DFT results

Formula; Symmetry; Method; Result
Ca3In2Sn4; C2/m; r2SCAN meta-GGA; "G-modulus 14.9 GPa; elastic modulus 39.8 GPa; lateral contraction ratio ν 0.34; volumetric mass density 5.22 g/cc; bulk modulus 39.4 GPa; elastic anisotropy (universal index) 2.6"
rhombohedral Au2Sb3; R-3m; r2SCAN+D4; "G-modulus 26 GPa; elastic modulus 71 GPa"
orthorhombic CoSc2Zr; Pnma; r2SCAN meta-GGA; "G-modulus 31 GPa; elastic modulus 83 GPa"
Co3Rh4Pt; P-6m2; r2SCAN meta-GGA; "G-modulus 110 GPa; elastic modulus 288 GPa"
monoclinic CeRuSn; C2/m; r2SCAN+rVV10; "G-modulus 45 GPa; elastic modulus 117 GPa"
rhombohedral CrS3Si; R-3; r2SCAN+rVV10; "G-modulus 26.0 GPa; elastic modulus 64.8 GPa; lateral contraction ratio ν 0.25; volumetric mass density 3.10 g/cc; bulk modulus 32.0 GPa; elastic anisotropy (universal index) 6.6"
hexagonal GaMg4Pt2Si; P-6m2; r2SCAN meta-GGA; "G-modulus 65.0 GPa; elastic modulus 161 GPa; lateral contraction ratio ν 0.24; volumetric mass density 7.03 g/cc; bulk modulus 99.0 GPa; elastic anisotropy (universal index) 0.24"
triclinic Cl2PtTe; P-1; r2SCAN+rVV10; "G-modulus 15 GPa; elastic modulus 38 GPa"
triclinic C6H12N2O7P2; P-1; r2SCAN+rVV10; "G-modulus 11.5 GPa; elastic modulus 30.4 GPa; lateral contraction ratio ν 0.32; volumetric mass density 1.82 g/cc; bulk modulus 26.4 GPa; elastic anisotropy (universal index) 5.0"
monoclinic Ba5PbS6; C2/m; r2SCAN+rVV10; "G-modulus 26.3 GPa; elastic modulus 66.9 GPa; lateral contraction ratio ν 0.27; volumetric mass density 4.77 g/cc; bulk modulus 48.4 GPa; elastic anisotropy (universal index) 1.2"
tetragonal Al4Ir5V; P4/mmm; r2SCAN meta-GGA; "G-modulus 138 GPa; elastic modulus 350 GPa; lateral contraction ratio ν 0.27; volumetric mass density 13.8 g/cc; bulk modulus 252 GPa; elastic anisotropy (universal index) 0.23"
tetragonal ordered Hf0.8Ti0.2N; I4/m; r2SCAN meta-GGA; "G-modulus 167 GPa; elastic modulus 416 GPa; lateral contraction ratio ν 0.24; volumetric mass density 12.3 g/cc; bulk modulus 271 GPa; elastic anisotropy (universal index) 0.35"
tetragonal Au4V; I4/m; r2SCAN meta-GGA; "G-modulus 40 GPa; elastic modulus 110 GPa"
Ba6Sr3Pd; R-3m; r2SCAN meta-GGA; "G-modulus 5.7 GPa; elastic modulus 14.3 GPa; lateral contraction ratio ν 0.27; volumetric mass density 3.40 g/cc; bulk modulus 10.4 GPa; elastic anisotropy (universal index) 0.58"
Ba2LaGaS5; Cmc21; r2SCAN+rVV10; "G-modulus 22.2 GPa; elastic modulus 57.1 GPa; lateral contraction ratio ν 0.29; volumetric mass density 4.36 g/cc; bulk modulus 43.6 GPa; elastic anisotropy (universal index) 0.80"
rhombohedral Sb3SnTe4Y8; R-3m; r2SCAN+rVV10; "G-modulus 39.0 GPa; elastic modulus 97.4 GPa; lateral contraction ratio ν 0.25; volumetric mass density 6.02 g/cc; bulk modulus 64.4 GPa; elastic anisotropy (universal index) 1.3"
hexagonal S6SnTa3; P6_3/mcm; r2SCAN meta-GGA; "G-modulus 47 GPa; elastic modulus 115 GPa"
orthorhombic NPdV2; Pmmn; r2SCAN meta-GGA; "G-modulus 98.4 GPa; elastic modulus 255 GPa; lateral contraction ratio ν 0.30; volumetric mass density 7.99 g/cc; bulk modulus 209 GPa; elastic anisotropy (universal index) 0.60"
BaAg2AlF8; P-1; r2SCAN meta-GGA; "G-modulus 19.2 GPa; elastic modulus 50.9 GPa; lateral contraction ratio ν 0.33; volumetric mass density 5.48 g/cc; bulk modulus 41.3 GPa; elastic anisotropy (universal index) 3.3"
cubic BaS5Zn4; P2_13; r2SCAN+rVV10; "G-modulus 24 GPa; elastic modulus 63 GPa"
tetragonal AgLa2Ni4Si3; P-4m2; r2SCAN meta-GGA; "G-modulus 39.3 GPa; elastic modulus 107 GPa; lateral contraction ratio ν 0.36; volumetric mass density 7.00 g/cc; bulk modulus 125 GPa; elastic anisotropy (universal index) 0.68"
monoclinic AgInTe3Zn; Cm; r2SCAN meta-GGA; "G-modulus 17 GPa; elastic modulus 45 GPa"
C22H34N2Ni2O20; P-1; r2SCAN+rVV10; "G-modulus 12.6 GPa; elastic modulus 33.3 GPa; lateral contraction ratio ν 0.32; volumetric mass density 1.85 g/cc; bulk modulus 22.2 GPa; elastic anisotropy (universal index) 4.1"
monoclinic Mn2Se4Ti; Cm; r2SCAN meta-GGA; "G-modulus 28.0 GPa; elastic modulus 71.3 GPa; lateral contraction ratio ν 0.27; volumetric mass density 5.33 g/cc; bulk modulus 51.6 GPa; elastic anisotropy (universal index) 0.16"